First-principles data

Q: What does PW91 give for CrN [I4/mmm]?
A: The net moment per formula unit is 0.00 μB.

Q: What does DFT (r2SCAN) give for Zr8P7 [Fm-3m]?
A: The total spin moment per formula unit is 0.00 μB.

Q: What does DFT (r2SCAN) give for Cr6RuRh5 [Immm]?
A: The total magnetic moment per formula unit is 0.00 μB.

Q: What does r²SCANh give for AgCd2AlS4 [I-42m]?
A: The total spin moment is 0.00 μB/formula unit.

Q: What does DFT (r2SCAN) give for CuV3S6 [R3]?
A: The net moment m per formula unit is 4.0 Bohr magnetons.

Q: What does r²SCAN+rVV10 give for Y2S [P4/nmm]?
A: The net magnetic moment is 0.00 μB per formula unit.

Q: What does DFT-PBEsol give for Cu2NCl [P3m1] (remark: another spin order may be lower)?
A: The net moment is 0.65 μB/formula unit.

Q: What does AM05+U give for HfVS4 [Pc] (remark: another spin order may be lower)?
A: The M_tot is 1.00 μB per formula unit.

Task: estimate the DFT (r2SCAN) result for AcAgSi [I41md].
Answer: net magnetic moment 0.00 μB per formula unit

Q: What does DFT (r2SCAN) give for FeCoSi2 [P21]?
A: The magnetic moment is 1.05 μB per formula unit.

Q: What does DFT (r2SCAN) give for RaSiC3 [P6/mmm]?
A: The magnetic moment per formula unit is 0.00 μB.

Task: estimate the r²SCANh result for Sc17AlIr6O36 [P1].
Answer: magnetic moment 0.00 μB/formula unit

Q: What does DFT-PBEsol give for MoReS4 [P-6m2]?
A: The total magnetic moment per formula unit is 0.00 μB.

Task: estimate the r²SCAN+rVV10 result for Mg2GeSiAs4 [I-4].
Answer: magnetic moment 0.00 μB/formula unit

Task: estimate the DFT (r2SCAN) result for Ca3Bi2O [Cmcm].
Answer: total spin moment 0.00 μB per formula unit

Task: estimate the DFT (r2SCAN) result for BaGaBi2 [C2/c].
Answer: magnetic moment 0.00 μB per formula unit

Task: estimate the DFT (r2SCAN) result for BaMnSe2 [Pnma].
Answer: net magnetic moment 0.00 μB per formula unit

Q: What does r²SCAN+rVV10 give for K2PdS2 [Immm]?
A: The magnetic moment is 0.00 μB/formula unit.

Q: What does r²SCAN+rVV10 give for SeO2 [P21/m]?
A: The magnetic moment per formula unit is 0.07 μB.

Task: estimate the r²SCAN+U result for Na2VF6 [C2/m].
Answer: M_tot 1.00 μB per formula unit

Task: estimate the hybrid DFT (HSE06) result for CsAlSiO4 [F-43m].
Answer: magnetic moment per formula unit 0.00 μB

Task: estimate the DFT (r2SCAN) result for La2Rh4GaAs3 [P-4m2].
Answer: total spin moment 0.00 μB per formula unit

Task: estimate the HSE06+D3 result for W7Se2S28 [P1].
Answer: total magnetic moment 0.00 μB/formula unit

Q: What does LAK give for Be2AlP5 [I-4]?
A: The net magnetic moment is 0.00 μB/formula unit.

Q: What does DFT (r2SCAN) give for GdAu [Cmcm]?
A: The magnetic moment per formula unit is 0.00 μB.

Task: estimate the optB88-vdW+U result for Mn2GeBr6 [C2/m] (remark: another spin order may be lower).
Answer: magnetic moment per formula unit 10.00 μB

Q: What does r²SCAN+rVV10 give for CsTaO3 [R3m]?
A: The total magnetic moment per formula unit is 0.00 μB.

Q: What does hybrid DFT (HSE06) give for Ni2Co8Pt [C2/m] (remark: doubtful: the run may have ended in a false, metastable or unconverged electronic or spin state; another spin order may be lower)?
A: The magnetic moment per formula unit is 17.81 μB.

Q: What does r²SCAN+rVV10 give for Ba8Ag7InTe8F8 [I-4m2]?
A: The total spin moment is 0.00 μB per formula unit.

Q: What does DFT (r2SCAN) give for TiMoCo4 [R-3m] (remark: doubtful; another spin order may be lower)?
A: The magnetic moment is 6.38 μB per formula unit.

Q: What does WC give for FeCoPt [P3m1] (remark: another spin order may be lower)?
A: The total spin moment is 4.59 μB per formula unit.

Task: estimate the DFT (r2SCAN) result for MoGa3 [I4/mmm].
Answer: net magnetic moment 0.00 μB/formula unit